Calculated properties

[r2SCAN meta-GGA] Sc7SiS5 in Cmcm, Sc and Si on each other's sites, charge: 0: E_f (close antisite pair) = 4.63 eV
[r2SCAN meta-GGA] Zr/Si(001) Schottky junction: specific interface energy γ_i = -3.03 J/m²
[r2SCAN meta-GGA] K2CeTe3O12 in R-3m: valence-band hole effective mass within the ab plane = 3.9 m₀, m_h* along c = 1.3 m₀
[r2SCAN meta-GGA] monoclinic lithium zirconate in C2/c, monoclinic: electronic contribution to the dielectric constant = 3.87, phonon contribution to the static permittivity = 27.6, optical refractive index = 1.97, birefringence Δn = 0.146, reflectance in the transparent region below the gap = 0.106, α_e = 7.08 Å³ per formula unit
[r2SCAN+rVV10] C17H10BrNO4 in P2_1, monoclinic: energy above the convex hull = 397 meV/atom, cohesive energy (E_coh) = 5.28 eV/atom, density = 1.74 g/cm3
[r2SCAN meta-GGA] RhLaSr2Ba in P4/mmm, tetragonal: number of electrons per f.u. not assigned to any atom = 0.29
[r2SCAN+rVV10] WSe2 in P-6m2, at 600 K: phonon thermal conductivity in the a direction inside one 100 nm grain = 15 W/m-K, phonon thermal conductivity in the b direction inside one 100 nm grain = 15 W/m-K, grain-interior phonon thermal conductivity parallel to c at 100 nm grain size = 0.34 W/m-K
[r2SCAN meta-GGA] SnZnMgO4 in Imma, orthorhombic: m*_DOS (electrons) = 0.28 m₀, effective density of states in the conduction band at room temperature = 3.7e+18 cm⁻³, CB1–CB2 separation = 2.97 eV, hole eff. mass = 2.3 m₀, hole DOS effective mass = 6.3 m₀, effective DOS N_v (T = 300 K) = 3.9e+20 cm⁻³